Calculations on K₃PmDy₂O₆ (#12) with HSE (remark: 4f levels left out) yield a theoretical bandgap energy of 5.4 eV.
Calculations on Cs₂Ni₃PdF₁₂ (#166) with r2SCAN+U yield an electron effective mass for density of states calculations of 13 m_0, an effective DOS N_c (T = 300 K) of 1.2e+21 per cm³, an energy difference from the first conduction band to the next with the same spin of 0.00 eV, an exchange splitting between the conduction band minima of the two spin channels of 0.02 eV, a hole effective mass of 3.0 m_0 and a m_dh* of 3.2 m_0.
Calculations on Y₃ZrN₄ (#65) with r²SCAN (remark: the crystal is unstable) yield an energy liberated by reaction with solid Al of 0.42 eV per Al atom.
With r²SCAN, we obtain for CoPt2 (C2/m) a density of electronic states g(E) within roughly 0.4 eV on either side of the Fermi level of 0.815 states/eV per atom, a spin polarization near the Fermi level of -37.99 % and a maximum atom-resolved spin moment of 2.191 μ_B.